[r2SCAN] C15 NaPt2 [#227]: DOS at EF = 0.35 per eV per atom
[r2SCAN] Ag7Se3S [#8]: DOS at EF = 0.38 per eV per atom
[r2SCAN] LuNiP [P63/mmc]: DOS at EF = 0.38 per eV per atom
[r2SCAN] CsLiAm2O4 [Cmcm]: DOS at EF = 0.24 per eV per atom
[r2SCAN] La-Ni-Pd compound La3Ni7Pd2 [#166]: DOS at EF = 0.73 per eV per atom
[r2SCAN] ytterbium rhodium osmium oxide Yb2RhOsO6 [#12]: DOS at EF = 0.90 per eV per atom
[r2SCAN] Zr12IrIn3 [P4/mmm]: DOS at EF = 0.96 per eV per atom
[r2SCAN] Sr2In3Ga [Cm]: DOS at EF = 0.26 per eV per atom
[r2SCAN] Cr-Rh compound Cr2Rh5 [#15]: DOS at EF = 1.08 per eV per atom
[r2SCAN+rVV10] thallium yttrium tin selenide Tl3YSn2Se6 [#12]: DOS at EF = 0.50 per eV per atom
[r2SCAN+rVV10] strontium platinum antimonide Sr3Pt4Sb4 [#71]: DOS at EF = 0.46 per eV per atom
[r2SCAN] La-Ir-Pd-Sn compound LaIrPdSn2 [#129]: DOS at EF = 0.57 per eV per atom